Simulation summary

At the RPBE level, a (0 0 1) slab of tetragonal calcium nickel germanide (CaNiGe) [P4/nmm] shows a ΔE_ads(OH) at the RPBE level of -1.30 eV.